{"compound": "In2 P1 Sb1", "space_group": "P4̄m2, No. 115", "method": "r2SCAN+rVV10", "cell volume [Å³]": 119.5, "number of formula units Z": 1}
{"compound": "B1 Co2 Ni1", "space_group": "I4̄, No. 82", "method": "PET-OMat-S (machine-learned potential)", "volume of the unit cell [Å³]": 296.1, "number of formula units Z": 8}
{"compound": "Ni3 Sn2 Ti2", "space_group": "R3m, No. 160", "method": "DFT (r2SCAN)", "unit cell volume (hexagonal axes, Z = 3) [Å³]": 322.8}
{"compound": "Cr1 N1 Nb1", "space_group": "P4/nmm, No. 129", "method": "AM05", "conventional cell volume (Z = 2) [Å³]": 65.02}